Task: estimate the rVV10 result for a free-standing 2D crystal of ordered In0.5Ga0.5Se0.5Te0.5 (space group P6_3mc) (1 layer).
Answer: cleavage energy 0.3 J/m2

Task: estimate the DFT-HSE06 result for Nd2SiP (space group Cmcm).
Answer: formation energy -1.3 eV/atom

Q: What does r2SCAN+rVV10 give for Ba5P2O2 (space group Ima2)?
A: The hole mass (along a) is 1.1 m_e, the hole mass (along c) is 2.1 m_e and the hole mass (along b) is 4.1 m_e.

Q: What does RPA@r2SCAN give for CoVGe (space group P4/nmm)?
A: The energy relative to the F-43m order is 386.3 meV/atom.

Task: estimate the DFT-r2SCAN result for Ga3Zn6Au3SrBa2 (space group Fmm2).
Answer: volume 22 Å³/atom

Q: What does DFT-r2SCAN give for Ag2Mg4Ca (space group Cmmm)?
A: The interband ε2 (3 eV) is 4.3 and the interband ε2 (5 eV) is 1.7.

Q: What does DFT-r2SCAN give for Ti2Ge3Si (space group C2221) (at 300 K)?
A: The cubic forces at classical thermal displacements percent of harmonic is 15, the four phonon percent of heat carrying phonons scattering is 4 and the tunnelling percent of conductivity is 2.

Task: estimate the r2SCAN+DMFT at 600 K result for Ru2Bi5O12 (space group C2/m).
Answer: magnetic ions' share of the states at the poorer edge of the gap by DMFT, taken as 0 if there is no gap or a wide band sets it 0.00 %

Q: What does r2SCAN+rVV10 give for Sr6Sb3As (space group P21/c)?
A: The mean Bader charge (Sr) is 1.40 e, the mean Bader charge (Sb) is -2.09 e and the mean Bader charge (As) is -2.11 e.

Q: What does r2SCAN+rVV10 give for NiMoV2 (space group P4/mmm)?
A: The volume is 13 Å³/atom.

Q: What does DFT-r2SCAN give for Zn2Pt3Mg (space group P4/mmm)?
A: The mean Bader charge (Mg) is 1.62 e, the mean Bader charge (Pt) is -0.99 e and the mean Bader charge (Zn) is 0.67 e.

Q: What does r2SCAN+rVV10 give for C28H24O4 (space group P-1)?
A: The energy above hull is 204 meV/atom, the cohesive energy is 5.18 eV/atom and the density is 1.34 g/cm³.

Task: estimate the DFT-r2SCAN result for Sr2Mg5Ag4 (space group Immm).
Answer: volume 24 Å³/atom

Q: What does DFT-r2SCAN give for Ca2Cu2Ga (space group Immm)?
A: The colour CIELAB (L*) is 85, the colour CIELAB (a*) is -2, the colour CIELAB (b*) is 7 and the colour CIELAB (C*) is 7.

Q: What does r2SCAN+rVV10 give for Te2S3 (space group C2)?
A: The density is 4.07 g/cm³, the energy above competing phases is 26 meV/atom and the cohesive energy is 2.82 eV/atom.

Q: What does PET-OMat-S (machine-learned potential) give for Y2SnC (space group P63/mmc)?
A: The shear modulus (Hill average) is 47.96 GPa, the Young's modulus (Hill average) is 118.2 GPa, the elastic constant C11 is 144.8 GPa, the elastic constant C12 is 39.07 GPa, the elastic constant C13 is 36.36 GPa and the elastic constant C33 is 147.4 GPa.